Simulation summary

DFT-r2SCAN gives RbDyO2 [R-3m] (at 600 K) a median free path ℓ of the phonons that carry heat of 8.1 nm, a median v<sub>g</sub> of heat-carrying phonons of 2.5 km/s and a median lifetime of heat-carrying phonons of 3.5 ps.

DFT-r2SCAN gives MgZn<sub>2</sub>Se<sub>3</sub> (magnesium zinc selenide) [#9] (at T = 600 K) a median free path ℓ of the phonons that carry heat of 70 nm, a median v<sub>g</sub> of heat-carrying phonons of 2.2 km/s and a median lifetime of heat-carrying phonons of 27 ps.

r2SCAN+rVV10 predicts that CrSb<sub>2</sub>S<sub>6</sub> [#12] (at T = 600 K) has a median free path ℓ of the phonons that carry heat of 25 nm, a median v<sub>g</sub> of heat-carrying phonons of 2.7 km/s and a median lifetime of heat-carrying phonons of 7.8 ps.

r2SCAN+U gives SmTiO3 [Pnma] (at 300 K) a median free path ℓ of the phonons that carry heat of 47 nm, a median v<sub>g</sub> of heat-carrying phonons of 2.9 km/s and a median lifetime of heat-carrying phonons of 15 ps.